First-principles data

formula & symmetry & theory & result \\
\hline
CsCuO & I4/mmm, no. 139 & r2SCAN meta-GGA & cell volume (Z = 8) 587.5 Å³ \\
Ti3InO & Cmcm & DFT (PBEsol) & unit-cell volume (20 atoms) 291.3 Å³ \\
SrAu₂Zn₂ & Fmmm, no. 69 & BEEF-vdW & volume of the conventional unit cell 457.6 Å³; number of formula units Z 4 \\
Sb2SSeI2 & Pmn21 & PBE+D3(BJ) & unit cell volume (Z = 2) 357.6 Å³ \\
CsBaCaH₃S & P4/nmm, no. 129 & r2SCAN meta-GGA & unit cell volume 331.8 Å³; number of formula units Z 2 \\
Zr₃C₂Sb & P6₃/mmc, no. 194 & r2SCAN meta-GGA & unit cell volume 195.8 Å³; number of formula units Z 2 \\
Y₃ScGa₂ & Ibam, no. 72 & r2SCAN meta-GGA & unit-cell volume 609.8 Å³; number of atoms in the cell 24 \\
Ni₆SnSe₂ & I4̄m2, no. 119 & r²SCAN+rVV10 & cell volume V (18 atoms) 252.9 Å³ \\